Q: What does DFT (LDA) give for tetragonal TiTaCoAl$_{5}$ (P4/mmm)?
A: The unit-cell volume (Z = 1) is 115.3 Å³ and the volume per atom is 14.41 Å³.

Q: What does DFT-r2SCAN give for RbAcHgTe3 (Cmcm)?
A: The unit-cell volume is 968.4 Å³, the number of formula units Z is 4 and the volume per atom is 40.35 Å³.

Q: What does r2SCAN+U+rVV10 give for spinel Ni$_{2}$GeO$_{4}$?
A: The unit-cell volume (Z = 8) is 555.0 Å³.

Q: What does DFT-r2SCAN give for Ag2CdGeS2Se2 (Fmm2)?
A: The unit-cell volume is 789.1 Å³ and the number of atoms in the cell is 32.

Task: estimate the DFT-r2SCAN result for tetragonal Hf$_{3}$Mn$_{2}$Pd (P4/mmm).
Answer: unit-cell volume 97.62 Å³ and number of formula units Z 1

Task: estimate the PET-OMat-S (machine-learned potential) result for orthorhombic Ti$_{3}$NbC$_{2}$N$_{2}$ (Pmm2).
Answer: unit-cell volume (8 atoms) 84.77 Å³

Q: What does DFT-PBE give for HfZr3Se8 (Pmmm)?
A: The unit-cell volume (12 atoms) is 283.6 Å³ and the volume per atom is 23.63 Å³.

Q: What does DFT-PBE give for rhombohedral Si$_{2}$GeSn (R3m)?
A: The unit-cell volume (hexagonal axes, 12 atoms) is 299.0 Å³ and the volume per atom is 24.91 Å³.

Task: estimate the DFT-PBE result for monoclinic Ga$_{2}$PAs (Cm).
Answer: unit-cell volume (24 atoms) 539.1 Å³

Task: estimate the MACE-MPA-0 (machine-learned potential) result for tetragonal Sc$_{2}$InGaN$_{4}$ (I4/mmm).
Answer: unit-cell volume (16 atoms) 184.2 Å³

Task: estimate the PET-OMat-S (machine-learned potential) result for orthorhombic SrMg$_{5}$In$_{2}$ (Immm) (remark: doubtful: it relaxed to a cell whose proportions differ from the given one's by over 8%).
Answer: unit-cell volume 431.0 Å³ and number of atoms in the cell 16

Task: estimate the BLYP result for monoclinic TiCr$_{5}$ (C2/m).
Answer: unit-cell volume 151.3 Å³ and number of atoms in the cell 12

Q: What does DFT-r2SCAN give for Sm3GaO6 (Cmc21)?
A: The unit-cell volume (40 atoms) is 572.0 Å³.

Task: estimate the vdW-DF-C09 result for Ca3AsSb (Pm-3m).
Answer: unit-cell volume 158.5 Å³ and number of formula units Z 1

Task: estimate the SevenNet-l3i5 (machine-learned potential) result for orthorhombic Cd$_{3}$Zn$_{2}$Se$_{4}$Te (Imm2).
Answer: unit-cell volume 565.9 Å³ and number of formula units Z 2

Task: estimate the MACE-MPA-0+D3(BJ) (machine-learned potential) result for monoclinic Ca$_{5}$S$_{4}$Se (C2/m).
Answer: unit-cell volume 461.3 Å³ and number of formula units Z 2